First-principles data

## ThCuSbO [P4/nmm]
r2SCAN results
net magnetic moment: 0.00 μB/formula unit

## LiBeBO3 [P-6c2]
r2SCAN results
total magnetic moment per formula unit: 0.00 μB

## LiMgSn2Ta3WO16 [P1]
r2SCAN results
total spin moment: 0.00 μB per formula unit

## LaMn2O5(OH) [Cm]
r2SCAN+rVV10 results
total spin moment: 0.00 μB per formula unit

## BaSr3Mn2Ti2O12 [P-4m2]
r2SCAN results
net magnetic moment: 0.00 μB per formula unit

## LaMnOsO₆ (lanthanum manganese osmium oxide) [P312]
r2SCAN+U results
net magnetic moment per formula unit: 0.00 μB

## CdMn₂GeO₆ [R3]
r2SCAN results
remark: another spin order may be lower
total spin moment: 2.0 μB per formula unit

## SrLaTe₂ (strontium lanthanum telluride) [R3̄m]
r2SCAN results
magnetic moment per formula unit: 0.00 μB

## L12 FePd₃ [Pm3̄m]
r2SCAN results
magnetic moment per formula unit: 4.45 μB

## zinc-blende aluminium antimonide
r2SCAN+D4 results
net magnetic moment: 0.00 μB/formula unit

## Ta₃Sb₄ (tantalum antimonide) [C2/m]
r2SCAN+rVV10 results
total spin moment: 0.00 μB per formula unit

## Ta-W-Ru compound Ta₄WRu [Cmmm]
r2SCAN results
net moment per formula unit: 0.00 μB